r2SCAN+rVV10 gives tetragonal Sr2Ca4Sb3F2 (No. 139) a volume of 26.8 Å³/atom.